Calculated properties

Cs6In5AlF18 (space group P-3m1, #164) by r2SCAN+rVV10 => energy gain upon hole self-trapping 1.29 eV, separation between the STH level and the top of the valence band 2.47 eV
CuAlBr4 (space group P-42c) by r2SCAN+rVV10 => energy gain upon hole self-trapping 0.01 eV, separation between the STH level and the top of the valence band 0.23 eV
wurtz-kesterite Ag2ZnSiS4 by r2SCAN meta-GGA (remark: no self-trapped carrier was found) => energy gain upon hole self-trapping 0.00 eV
LiSrSb (space group Pnma, #62) by r2SCAN meta-GGA (remark: no self-trapped carrier was found) => energy gain upon hole self-trapping 0.00 eV
Na3AgY4CdF18 (space group P3, #143) by r2SCAN meta-GGA => energy gain upon hole self-trapping 1.73 eV, separation between the STH level and the top of the valence band 3.53 eV